First-principles data

- LaSe2 (Pma2): PET-OMAD-S (machine-learned potential) formation enthalpy -1.57 eV per atom
- Mg2Al2Te2S3 (P-3m1): r2SCAN+rVV10 formation enthalpy -1.16 eV per atom
- triclinic RhBi<sub>2</sub>: r2SCAN+rVV10 formation enthalpy -0.21 eV per atom
- CdInSbTe (R3m): SCAN+rVV10 formation enthalpy -0.28 eV per atom
- Co<sub>4</sub>ZnGaN<sub>2</sub> (P-6m2, hexagonal): RPA@r2SCAN formation enthalpy 0.12 eV per atom
- Ca<sub>11</sub>Pt<sub>4</sub>In<sub>9</sub> (Cmmm, orthorhombic): DFT-r2SCAN formation enthalpy -0.72 eV per atom
- forsterite (magnesium orthosilicate) (Pnma, orthorhombic): DFT-r2SCAN formation enthalpy -3.08 eV per atom; vs measured: formation enthalpy -2174 kJ/mol (298 K)
- ordered BaSr<sub>1.5</sub>Ca<sub>0.5</sub>MgSi<sub>2</sub>O<sub>8</sub> (P3m1, trigonal): DFT-r2SCAN formation enthalpy -3.26 eV per atom
- Hf<sub>2</sub>Sn (P6<sub>3</sub>/mmc, hexagonal): optB88-vdW formation enthalpy -0.27 eV per atom
- Yb<sub>3</sub>Co (Pnma, orthorhombic): DFT-r2SCAN formation enthalpy 0.05 eV per atom
- tungsten dioxide (WO<sub>2</sub>) (C2/c, monoclinic): r2SCAN+D3(BJ) formation enthalpy -1.93 eV per atom; vs measured: WO2 (monoclinic, P21/c): formation enthalpy -589.5 kJ/mol, or -2.037 eV/atom (298 K)
- V6RuCo (Pm-3): PET-OMat-S (machine-learned potential) formation enthalpy -0.21 eV per atom
- half-Heusler GdPdSb: PET-OMat-S (machine-learned potential) formation enthalpy -1.09 eV per atom
- La<sub>4</sub>AgGeO (Cmcm, orthorhombic): DFT-r2SCAN formation enthalpy -1.21 eV per atom
- Ca<sub>6</sub>PdSb<sub>2</sub> (P-62m, hexagonal): r2SCAN+rVV10 formation enthalpy -0.84 eV per atom
- Tl<sub>2</sub>CuPa<sub>2</sub>S<sub>6</sub> (C2/m, monoclinic): r2SCAN+rVV10 formation enthalpy -1.20 eV per atom